First-principles data

crystal  symmetry  theory  energy above the convex hull [meV per atom]  crystal binding energy relative to isolated atoms [eV atom⁻¹]  N(E_F) [per eV per atom]  bare linear specific-heat coefficient γ_b [mJ/(mol K²)]  volumetric mass density [g/cm³]
tetragonal Mg6CuGa  #139  r²SCAN  71  2.16  0.34  6.40  2.95